{"compound": "tetragonal CaMgCu2", "space_group": "P4/mmm, #123", "method": "WC", "density of states N(E) averaged over approximately E_F ± 0.4 eV [states/eV per atom]": 0.442}
{"compound": "trigonal Y3AgIn5", "space_group": "P31m, #157", "system": "neutral H interstitial, simulation box of 27 atoms", "method": "DFT (r2SCAN)", "density of states N(E) averaged over approximately E_F ± 0.4 eV [states/eV per atom]": 0.406}
{"compound": "Nb3Rh", "space_group": "Pm-3n", "method": "DFT (r2SCAN)", "density of states N(E) averaged over approximately E_F ± 0.4 eV [states/eV per atom]": 0.820, "Voigt–Reuss–Hill shear modulus [GPa]": 93.65, "Hill-averaged Young's modulus [GPa]": 245.3, "second-order elastic constant C11 [GPa]": 400.6, "second-order elastic constant C12 [GPa]": 121.5, "second-order elastic constant C44 [GPa]": 71.35}
{"compound": "rhombohedral Nb6Au7", "space_group": "R-3m, #166", "system": "constrained to the Nb6Ni7 lattice", "method": "DFT (r2SCAN)", "density of states N(E) averaged over approximately E_F ± 0.4 eV [states/eV per atom]": 0.680}
{"compound": "cubic VRu2Zn", "space_group": "Fm-3m, #225", "system": "neutral Zn-on-vanadium antisite, simulation box of 32 atoms", "method": "DFT-PBEsol", "density of states N(E) averaged over approximately E_F ± 0.4 eV [states/eV per atom]": 0.836}
{"compound": "monoclinic Mg8Au2Cu4AlGa", "space_group": "P2/m, #10", "method": "SOGGA", "density of states N(E) averaged over approximately E_F ± 0.4 eV [states/eV per atom]": 0.295}
{"compound": "Ir8Co", "space_group": "I4/mmm", "system": "neutral Co-on-Ir antisite (next to 2 Co and 10 Ir), 27-atom cell", "method": "DFT-PBEsol", "density of states N(E) averaged over approximately E_F ± 0.4 eV [states/eV per atom]": 1.103, "degree of spin polarisation around E_F [%]": 2.28, "largest on-site spin moment [Bohr magnetons]": 1.062}
{"compound": "monoclinic Sc5ZrRh6", "space_group": "C2/m, #12", "method": "r²SCAN+SOC", "density of states N(E) averaged over approximately E_F ± 0.4 eV [states/eV per atom]": 0.497}
{"compound": "cubic Cu3Sn", "space_group": "Pm-3m, #221", "method": "r²SCAN+rVV10", "density of states N(E) averaged over approximately E_F ± 0.4 eV [states/eV per atom]": 0.276}
{"compound": "monoclinic CaY2ZrAs4", "space_group": "P2/m, #10", "system": "Si substitutional on As (next to 1 Ca, 3 Y and 2 Zr), sublattice concentration 1/16", "method": "DFT (r2SCAN)", "density of states N(E) averaged over approximately E_F ± 0.4 eV [states/eV per atom]": 0.215}
{"compound": "tetragonal Rh6CoCuGa8", "space_group": "I4/mmm, #139", "method": "BEEF-vdW", "density of states N(E) averaged over approximately E_F ± 0.4 eV [states/eV per atom]": 0.433, "degree of spin polarisation around E_F [%]": -2.52, "largest on-site spin moment [Bohr magnetons]": 0.573}
{"compound": "tetragonal AuIn", "space_group": "P4/nmm, #129", "method": "HSEsol", "density of states N(E) averaged over approximately E_F ± 0.4 eV [states/eV per atom]": 0.262}